DFT results

According to DFT-r2SCAN, calcium tantalum oxide (Ca5Ta4O15) [P-3c1, #165] has a 11 component of the elastic stiffness tensor in Voigt notation of 276 GPa, a 12 component of the elastic stiffness tensor in Voigt notation of 107 GPa, a 13 component of the elastic stiffness tensor in Voigt notation of 100 GPa, a 33 component of the elastic stiffness tensor in Voigt notation of 228 GPa, a 44 component of the elastic stiffness tensor in Voigt notation of 64.2 GPa and a 14 component of the elastic stiffness tensor in Voigt notation of 4.2 GPa.

According to DFT-PBEsol, the La-Rh-Zn compound LaRh2Zn3 [P6/mmm, #191] has a min. optical phonon freq. at Γ (imag. as negative) of 85.61 cm-1, a phonon resistivity ρph perpendicular to c at T = 300 K of 26.14 μΩ-cm, a phonon-limited electrical resistivity ρc at 300 K of 14.81 μΩ-cm, an electron-phonon mass enhancement parameter λ of 0.346 and a mean free path le of conduction electrons at 300 K of 6.871 nm.

At the PET-MAD-S 1.6 (machine-learned potential) level, TlTaF6 [R-3m] shows a formation energy from the elements of -3.23 eV/atom.

According to SevenNet-0 (machine-learned potential), Ti2MoNi [P4/mmm] has a min. optical phonon freq. at Γ (imag. as negative) of 99.41 cm-1.